Calculated properties

Cl2MgP2Si2 (space group R3m, No. 160) | r²SCAN+rVV10 | bulk modulus: 34 GPa